DFT results

WRh$_8$, slab cut parallel to the (110) plane, parent-cubic {100} orientation, thickness of about 11 Å, with replacement of the outermost rhodium by platinum
functional: SG4
work function: 5.19 eV

Y2RhSi2 (C2/m), (010) surface, 8.3 Å film
functional: PBEsol
work function: 3.81 eV

(101) Zr$_4$CoP surface (P4/mcc), outermost layer 2 Zr, subsurface CoP
functional: r²SCAN
work function: 3.50 eV

(101) SrIr$_2$In$_2$ surface (I4/mmm)
functional: r2SCAN+rVV10
work function: 2.99 eV

(100) Pd$_8$Cu$_2$In surface (C2/m), thickness t = 19.8 Å
functional: r2SCAN+SOC
work function: 4.79 eV

(116) Ca$_2$Pt$_7$GaP$_3$ surface (I$\bar{4}$m2)
functional: r²SCAN
work function: 4.43 eV

(110) NiB surface (Pnma), thickness t = 7.8 Å
functional: BEEF-vdW
work function: 5.46 eV

(001) NiPd$_5$ surface (P4/mmm), outermost layer Pd, subsurface Ni
functional: r²SCAN
work function: 4.85 eV